Calculated properties

Formula; Space group; Case; Functional; Remark; Result
Y4BaSi5O17; P2_1/m; point defect Mg_Y, Wyckoff position 4f (0.35, 0.66, 0.02); r2SCAN with HSE06 band edges; -; emission bandwidth at 300 K for electron capture by a center of charge 0 0.78 eV
Cd2TeS; I-42d; -; r2SCAN+rVV10; -; "average on-site force constant of Cd 85 N/m; average on-site force constant of Te 111 N/m; average on-site force constant of S 120 N/m"
AmTc2O8; P-3m1; -; r2SCAN+rVV10; -; "volume-normalized absorption cross section of a small nanosphere in water (400–700 nm) 7.1 μm²/μm³; volume-normalized absorption cross section of a small nanosphere in water (700–1350 nm) 13 μm²/μm³"
amorphous Si75Y17Al8 oxynitride with 52% N; -; -; DFT-r2SCAN; a learned potential made the glass; DC dielectric constant 8.837
PdNbGe; I4mm; -; DFT-PBEsol; -; "single-crystal elastic constant C13 156.6 GPa; single-crystal elastic constant C33 231.0 GPa; single-crystal elastic constant C44 68.37 GPa; direction-averaged ωp 4.338 eV; ħω_p,ab 4.849 eV; intraband plasma frequency ωp (E ∥ c) 3.070 eV"
CuRh; I4_1/amd; (101)-oriented surface, 9.9 Å thin film; mBEEF; doubtful: it includes the strain energy of another functional's geometry; surface energy γ 1.84 J m-2
Si5C2Ge2Sn; R3m; -; r2SCAN+SOC; -; density of states within about 0.2 eV of the Fermi energy 0.205 states/eV per atom
BaCu2TiO3Se; P1; -; DFT-r2SCAN; -; calculated E_gap 1.93 eV